Simulation summary

Q: What does HSE06, on the structure from r²SCAN+rVV10, of the electrons alone, at long wavelengths give for ZnAl4As4Se in R3m?
A: The optical birefringence from the HSE06 hybrid functional is 0.009 and the n_HSE06 is 2.781.

Q: What does HSE06, on the structure from r²SCAN, of the electrons alone, at long wavelengths give for K2Ti2O5 in C2/m?
A: The optical birefringence from the HSE06 hybrid functional is 0.081 and the n_HSE06 is 1.777.